First-principles data

Within r2SCAN+SOC, cubic C₃CaK₄N₆ [Im3̄m, no. 229] is found to have a split-off energy Δso of 0.013 eV, a spin splitting ΔEVB of 0.00 meV, a k-linear spin-splitting coefficient of the valence band of 0.00 eV Å, a spin splitting ΔCB of 0.00 meV and a spin-splitting parameter α of the conduction band of 0.00 eV Å.

Within r2SCAN+SOC, cubic BaHfS₃ (barium hafnium sulfide) [Pm3̄m, no. 221] is found to have a split-off energy Δso of 0.046 eV, a spin splitting ΔEVB of 0.00 meV, a k-linear spin-splitting coefficient of the valence band of 0.00 eV Å, a ΔSO (conduction band) of 0.22 eV and a spin splitting ΔCB of 0.00 meV.

tetragonal Cd₂MgTe₄Zn [I4̄, no. 82] was studied in r2SCAN+SOC, where its split-off energy Δso equals 0.84 eV, its spin splitting ΔEVB equals 0.00 meV and its spin splitting ΔCB equals 0.00 meV.

Within r2SCAN+SOC, spinel CdLu₂S₄ is found to have a split-off energy Δso of 0.10 eV, a spin splitting ΔEVB of 0.00 meV, a k-linear spin-splitting coefficient of the valence band of 0.00 eV Å, a spin splitting ΔCB of 0.00 meV and a spin-splitting parameter α of the conduction band of 0.00 eV Å.

cubic ordered AlSb₀.₁₂₅As₀.₈₇₅ [F4̄3m, no. 216] was studied in r2SCAN+SOC, where its split-off energy Δso equals 0.40 eV, its spin splitting ΔEVB equals 0.00 meV and its spin splitting ΔCB equals 0.00 meV.

Within r2SCAN+SOC, rhombohedral P₂RaTh [R3̄m, no. 166] is found to have a split-off energy Δso of 0.16 eV, a spin splitting ΔEVB of 0.00 meV, a k-linear spin-splitting coefficient of the valence band of 0.00 eV Å, a spin splitting ΔCB of 0.00 meV and a spin-splitting parameter α of the conduction band of 0.00 eV Å.

SrPo [Fm-3m] was studied in r2SCAN+SOC, where its split-off energy Δso equals 2.62 eV, its spin splitting ΔEVB equals 0.00 meV, its k-linear spin-splitting coefficient of the valence band equals 0.00 eV Å, its spin splitting ΔCB equals 0.00 meV and its spin-splitting parameter α of the conduction band equals 0.00 eV Å.

Within r2SCAN+SOC, trigonal CaCl₉Cs₃Mg₂ [P3̄m1, no. 164] is found to have a split-off energy Δso of 0.065 eV, a spin splitting ΔEVB of 0.00 meV, a k-linear spin-splitting coefficient of the valence band of 0.00 eV Å, a spin splitting ΔCB of 0.00 meV and a spin-splitting parameter α of the conduction band of 0.00 eV Å.

Within r2SCAN+SOC, LiBe2AlTe4 [I-42m] is found to have a split-off energy Δso of 0.87 eV, a spin splitting ΔEVB of 0.00 meV, a spin splitting ΔCB of 0.00 meV and a spin-splitting parameter α of the conduction band of 0.12 eV Å.

Within r2SCAN+SOC, sulvanite Cu3NbTe4 [P-43m] is found to have a split-off energy Δso of 0.26 eV, a spin splitting ΔEVB of 2 meV, a spin splitting ΔCB of 2 meV and a spin-splitting parameter α of the conduction band of 0.11 eV Å.

NaCl (common salt) was studied in r2SCAN+SOC, where its split-off energy Δso equals 0.13 eV, its spin splitting ΔEVB equals 0.00 meV, its k-linear spin-splitting coefficient of the valence band equals 0.00 eV Å, its spin splitting ΔCB equals 0.00 meV and its spin-splitting parameter α of the conduction band equals 0.00 eV Å.

cubic Bi₆O₁₉Sr₄ [I23, no. 197] was studied in r2SCAN+SOC, where its split-off energy Δso equals 0.009 eV, its spin splitting ΔEVB equals 2 meV and its spin splitting ΔCB equals 0.00 meV.